Computed values

Calculations on Ba3U2O7 (C2, #5) with r2SCAN+U shifted to the HSE06 gap yield a calculated optical absorption onset relative to Eg of 0.42 eV, an optical absorption edge at 10 μm⁻¹ (direct transitions only) of 5.65 eV, an α_direct at λ = 589 nm of 1.8 per μm and a limiting efficiency of a 0.5-micrometre-thick solar cell based on the direct absorption spectrum of 18.5 %.

With r2SCAN, we obtain for Ru2MoGa (P4/mmm, #123) a V/N of 14.0 Å3/atom.

Calculations on Sr8Y3Cu8CrNb4O32 (P1, #1) with r2SCAN+U (remark: the magnetic order is undecided) yield a site magnetic moment (max.) of 2.48 μB, a Js of 0.05 T and a min(E_non-FM) − EFM of -132 meV per magnetic atom.

With r2SCAN, we obtain for CuF3 (P6322) an E_hull of 21 meV per atom, an energy of cohesion of 3.27 eV per atom and a crystal density of 4.79 g/cm3.

Calculations on HgRhF6 (R-3) with r2SCAN and HSE06 yield a high-frequency dielectric constant of 3.04, an ε_ion of 4.16, an index of refraction of 1.74, a Δn of 0.055, a sub-gap reflectivity R of 0.073 and a high-frequency polarizability α∞ of 10.8 Å³ per formula unit.

Calculations on the 121Sb Mössbauer spectrum of CeSbN (P4/nmm) with r2SCAN yield a Sb Mössbauer isomer shift with respect to InSb of -1.70 mm/s, a Sb Mössbauer quadrupole coupling constant e²qQ of 14.19 mm/s, an antimony electric field gradient (Vzz) of -32.4 ×10²¹ V/m² and a Sb quadrupolar asymmetry parameter ηQ of 0.00.

Calculations on Ga3AlN4 (I-42m, #121) (+2.4% equibiaxial strain in (001)) with PBEsol yield a V/N of 11.4 Å3/atom.

With r2SCAN, we obtain for La3Pd4In2 (C2/m, #12) a free-carrier plasma frequency of 3.11 eV, a root-mean-square Fermi velocity of 3.74 ×10⁵ m/s, a ρ0 × λ of 20.8 ×10⁻¹⁶ Ω m², a minimum plasma frequency of 2.58 eV, a max. plasma freq. of 3.68 eV and a resistivity scaling figure of merit ρλ for the best axis of 16.8 ×10⁻¹⁶ Ω m².